Simulation summary

crystal & space group & system & theory & result \\
\hline
hafnium palladium antimonide (Hf2PdSb3) & No. 115 & (101) slab, outermost layer Sb, subsurface Pd and, on the other side, outermost layer Sb, subsurface Sb and Hf & r²SCAN & mean surface energy γ 1.13 J m-2; mean direction-averaged surface stress (tensile positive) 0.6 N/m \\
MnPt8 & I4/mmm & (100) surface, ending in half a plane of Pt over 3 Pt and, on the other side, ending in half a plane of Pt over MnPt2 & r²SCAN & mean surface energy γ 2.04 J m-2; mean direction-averaged surface stress (tensile positive) 2.9 N/m \\
BeGeAsP & Cc & (001) surface, ending in half a plane of AsP over BeGe & r²SCAN & mean surface energy γ 1.15 J m-2; unoccupied surface-state position below the conduction band edge 0.46 eV; mean direction-averaged surface stress (tensile positive) 1.0 N/m \\
ytterbium gold indium germanide (Yb3AuIn3Ge2) & No. 189 & (11-20) slab, outermost layer half a plane of In, subsurface AuGe2 and, on the other side, outermost layer half a plane of In, subsurface In & r²SCAN & mean surface energy γ 1.02 J m-2; mean direction-averaged surface stress (tensile positive) 0.9 N/m \\
mercury zinc selenide (Hg2ZnSe3) & No. 9 & (001) slab, outermost layer half a plane of Se, subsurface 2 Se and, on the other side, outermost layer half a plane of Se, subsurface Hg2Zn & r²SCAN+rVV10 & mean surface energy γ 0.57 J m-2; mean direction-averaged surface stress (tensile positive) 0.2 N/m \\
Cu2CdSiTe2Se2 & Fmm2 & (113) surface, ending in Cu over Se and, on the other side, ending in Te over Si & r²SCAN+rVV10 & mean surface energy γ 0.52 J m-2; mean direction-averaged surface stress (tensile positive) 0.4 N/m \\
double perovskite Sr2TmSbO6 & - & (001) slab, outermost layer O, subsurface 2 Sr and, on the other side, outermost layer 2 O, subsurface TmSb & r²SCAN & mean surface energy γ 1.28 J m-2; offset of occupied surface levels above the VB edge 0.64 eV; unoccupied surface-state position below the conduction band edge 1.46 eV; mean direction-averaged surface stress (tensile positive) 1.3 N/m \\
tantalum phosphide (Ta2P) & No. 58 & (110) slab, outermost layer Ta2P, subsurface Ta and, on the other side, outermost layer P, subsurface Ta & r²SCAN & mean surface energy γ 2.44 J m-2; mean direction-averaged surface stress (tensile positive) 2.2 N/m \\
iron cobalt germanide (FeCoGe4) & No. 65 & (110) slab, outermost layer Ge, subsurface Co and, on the other side, outermost layer Ge, subsurface Fe & r²SCAN & mean surface energy γ 1.44 J m-2; mean direction-averaged surface stress (tensile positive) 1.2 N/m \\
ScAg2In & Fm-3m & (100) surface, ending in 2 Ag over ScIn and, on the other side, ending in ScIn over 2 Ag & r²SCAN & mean surface energy γ 1.29 J m-2; mean direction-averaged surface stress (tensile positive) 2.1 N/m \\
Hf-Au-In compound HfAu4In & No. 12 & (001) slab, outermost layer Au, subsurface Au and Hf and, on the other side, outermost layer In, subsurface Au & r²SCAN & mean surface energy γ 0.94 J m-2; mean direction-averaged surface stress (tensile positive) 1.4 N/m \\
Nd-Au-Sn compound NdAuSn & No. 186 & (0001) slab, outermost layer half a plane of Nd, subsurface Au and, on the other side, outermost layer half a plane of Nd, subsurface Sn & r²SCAN & mean surface energy γ 1.22 J m-2; mean direction-averaged surface stress (tensile positive) 0.7 N/m \\
Cu2HgSiTe2Se2 & No. 5 & (110) slab, outermost layer half a plane of Hg, subsurface Te and, on the other side, outermost layer half a plane of Hg, subsurface Se & r²SCAN+rVV10 & mean surface energy γ 0.50 J m-2; mean direction-averaged surface stress (tensile positive) -0.1 N/m \\
FeCo3Ga2 & P-3m1 & (10-10) surface, ending in FeCo2Ga over FeCo2Ga and, on the other side, ending in Co2Ga2 over FeCo2Ga & r²SCAN & mean surface energy γ 2.28 J m-2; mean direction-averaged surface stress (tensile positive) 2.1 N/m \\
Ga4SnSb2Se & I-42m & (001) surface, ending in half a plane of Ga over SnSe and, on the other side, ending in half a plane of Ga over 2 Sb & r²SCAN+rVV10 & mean surface energy γ 0.82 J m-2; unoccupied surface-state position below the conduction band edge 0.15 eV; mean direction-averaged surface stress (tensile positive) 0.4 N/m \\
ScZr2Ru3 & P4/mmm & (100) surface, ending in ScZr2 over 3 Ru and, on the other side, ending in 3 Ru over ScZr2 & r²SCAN & mean surface energy γ 2.84 J m-2; mean direction-averaged surface stress (tensile positive) 1.2 N/m \\
inverse perovskite Ti3InN & - & (111) slab, outermost layer N, subsurface Ti3In and, on the other side, outermost layer Ti3In, subsurface N & r²SCAN & mean surface energy γ 1.87 J m-2; mean direction-averaged surface stress (tensile positive) 1.0 N/m \\
lanthanum scandium germanide (LaScGe) & No. 139 & (103) slab, outermost layer Sc, subsurface Ge and, on the other side, outermost layer Ge, subsurface La & r²SCAN & mean surface energy γ 1.23 J m-2; mean direction-averaged surface stress (tensile positive) 0.7 N/m \\
CdIn2SnAs4 & I-42m & (101) surface, ending in As over In, As and Sn and, on the other side, ending in Cd over As & r²SCAN+rVV10 & mean surface energy γ 0.96 J m-2; mean direction-averaged surface stress (tensile positive) 0.6 N/m \\
ordered Ba0.25Sr0.75S & No. 123 & (111) slab, outermost layer BaS, subsurface SrS and, on the other side, outermost layer SrS, subsurface SrS and SrS & r²SCAN+rVV10 & mean surface energy γ 0.64 J m-2; offset of occupied surface levels above the VB edge 0.39 eV; mean direction-averaged surface stress (tensile positive) 0.5 N/m \\
Sc4Mg3Ni & P4/mmm & (101) surface, ending in Sc over Sc and, on the other side, ending in Mg over Ni & r²SCAN & mean surface energy γ 1.40 J m-2; mean direction-averaged surface stress (tensile positive) 1.0 N/m \\
rock-salt GaTe & - & (111) slab, outermost layer Te, subsurface Ga and, on the other side, outermost layer Ga, subsurface Te & r²SCAN & mean surface energy γ 0.18 J m-2; mean direction-averaged surface stress (tensile positive) 0.0 N/m \\
Ta-W compound TaW3 & No. 71 & (101) slab, outermost layer W, subsurface W and Ta and, on the other side, outermost layer W, subsurface Ta & r²SCAN & mean surface energy γ 3.95 J m-2; mean direction-averaged surface stress (tensile positive) 3.8 N/m \\
Ce-Ga compound CeGa6 & No. 125 & (100) slab, outermost layer 2 Ga, subsurface 2 Ga and, on the other side, outermost layer CeGa2, subsurface 2 Ga & r²SCAN & mean surface energy γ 0.77 J m-2; mean direction-averaged surface stress (tensile positive) -0.3 N/m \\
titanium vanadium nitride (Ti3VN4) & No. 221 & (100) slab, outermost layer TiVN2, subsurface Ti2N2 and, on the other side, outermost layer Ti2N2, subsurface TiVN2 & r²SCAN & mean surface energy γ 1.51 J m-2; mean direction-averaged surface stress (tensile positive) 4.5 N/m \\
strontium titanium oxide (Sr2Ti6O13) & No. 12 & (100) slab, outermost layer O, subsurface Sr and, on the other side, outermost layer Sr, subsurface O & r²SCAN+U & mean surface energy γ 0.97 J m-2; offset of occupied surface levels above the VB edge 0.38 eV; mean direction-averaged surface stress (tensile positive) 0.7 N/m \\
cobalt nickel silicide (Co7NiSi16) & No. 225 & (100) slab, outermost layer 8 Si, subsurface 4 Co and, on the other side, outermost layer Co3Ni, subsurface 8 Si & r²SCAN & mean surface energy γ 2.56 J m-2; mean direction-averaged surface stress (tensile positive) 1.7 N/m \\
NiSbTe & No. 31 & (010) slab, outermost layer Ni, subsurface Te and, on the other side, outermost layer Sb, subsurface Sb & r²SCAN & mean surface energy γ 0.32 J m-2; mean direction-averaged surface stress (tensile positive) -0.4 N/m \\
terbium ruthenium boride (Tb2RuB6) & No. 55 & (010) slab, outermost layer B, subsurface TbB and, on the other side, outermost layer B, subsurface B & r²SCAN & mean surface energy γ 2.78 J m-2; mean direction-averaged surface stress (tensile positive) 1.8 N/m \\
manganese germanide (Mn3Ge5) & No. 118 & (001) slab, outermost layer MnGe2, subsurface Mn and, on the other side, outermost layer Mn, subsurface 2 Ge & r²SCAN & mean surface energy γ 1.06 J m-2; mean direction-averaged surface stress (tensile positive) 0.0 N/m \\
Fe-Ni compound Fe5Ni7 & No. 12 & (001) slab, outermost layer FeNi2, subsurface Fe2Ni and, on the other side, outermost layer FeNi2, subsurface FeNi2 and Fe2Ni & r²SCAN & mean surface energy γ 2.47 J m-2; mean direction-averaged surface stress (tensile positive) 2.4 N/m \\
FePdTeO6 & P42nm & (101) surface, ending in O over Pd and, on the other side, ending in FeO over O & r²SCAN & mean surface energy γ 1.13 J m-2; mean direction-averaged surface stress (tensile positive) -0.6 N/m \\